At the DFT (r2SCAN) level, marcasite-type RuN2 shows a conventional cell volume of 53.88 Å³ and a number of formula units Z of 2.
According to DFT (r2SCAN), FeCo3 in Fm-3m has a conventional cell volume (Z = 4) of 178.9 Å³.